Calculated properties

1. B₂BaMgO₅ (space group #14): DFT-r2SCAN vib. free energy (50 K) 97 meV atom⁻¹, vib. free energy (100 K) 96 meV atom⁻¹, vib. free energy (200 K) 87 meV atom⁻¹, vib. free energy (298 K) 73 meV atom⁻¹, vib. free energy (600 K) -2 meV atom⁻¹, vib. free energy (1000 K) -152 meV atom⁻¹
2. BeAg2GeTe3Se (space group P1), on the lattice of BeAg2SnTe3Se: DFT-r2SCAN lowest optical-branch frequency at the BZ center (negative for an imaginary mode) 33.22 cm⁻¹